Simulation summary

compound	space group	theory	calculated smallest valence-to-conduction band separation at the same k-point [eV]	theoretical density [g/cm3]	energy relative to competing phases [meV/atom]
Mg3MnS4	P-43m	DFT-HSE06	3.99	2.35	22
monoclinic Zn3Mo2O9	P2_1/m, No. 11	HSEsol	4.74	4.35	7